DFT results

| Compound | Symmetry | Theory | Cell volume V (16 atoms) [Å³] |
|---|---|---|---|
| NaLaS2 | I41/amd | DFT-r2SCAN | 408.8 |